DFT results

According to r²SCAN, Y2La3C (P63/mmc) has a highest magnetic moment on any atom of 0.15 Bohr magnetons, a magnetization of 0.04 T, a modulus of the electron spin polarization P(EF) of 6 % and an E(lowest non-FM order) − E(FM) of 17 meV per magnetic atom.
According to r²SCAN, MnYGe (Pnma) has a highest magnetic moment on any atom of 3.81 Bohr magnetons, a magnetization of 0.00 T, a modulus of the electron spin polarization P(EF) of 0.0 % and an E(lowest non-FM order) − E(FM) of -70 meV per magnetic atom.
At the r²SCAN level, GaEuSi (P-6m2) shows a highest magnetic moment on any atom of 6.80 Bohr magnetons, a magnetization of 0.00 T, a modulus of the electron spin polarization P(EF) of 0.0 % and an E(lowest non-FM order) − E(FM) of -10 meV per magnetic atom.
According to r²SCAN, Ni4GdCe (F-43m) has a highest magnetic moment on any atom of 7.11 Bohr magnetons, a magnetization of 0.98 T, a modulus of the electron spin polarization P(EF) of 65 % and an E(lowest non-FM order) − E(FM) of 6 meV per magnetic atom.
At the r²SCAN level, CsO3 (P21/c) (remark: the magnetic order is undecided) shows a highest magnetic moment on any atom of 0.29 Bohr magnetons, a magnetization of 0.00 T and an E(lowest non-FM order) − E(FM) of 0.0 meV per magnetic atom.
According to r²SCAN, Hf2MnFe4Ir (Fd-3m) has a highest magnetic moment on any atom of 3.53 Bohr magnetons, a magnetization of 1.19 T, a modulus of the electron spin polarization P(EF) of 52 % and an E(lowest non-FM order) − E(FM) of 83 meV per magnetic atom.
At the r2SCAN+U level, Mn3O6H2 (Cm) shows a highest magnetic moment on any atom of 4.03 Bohr magnetons, a magnetization of 1.34 T and an E(lowest non-FM order) − E(FM) of 17 meV per magnetic atom.
At the PBE level, V11Pt5 (P-4m2) shows a highest magnetic moment on any atom of 0.19 Bohr magnetons, a magnetization of 0.00 T, a modulus of the electron spin polarization P(EF) of 0.0 % and an E(lowest non-FM order) − E(FM) of 0.0 meV per magnetic atom.